With r2SCAN, we obtain for a chemically disordered alloy of (AlxRh1−x)2O3 (x = 0.75) in R-3c, no. 167 a volume per atom of 9 Å3/atom.
With r2SCAN, we obtain for LuY2FeCo8 in R3m a volume per atom of 15 Å3/atom.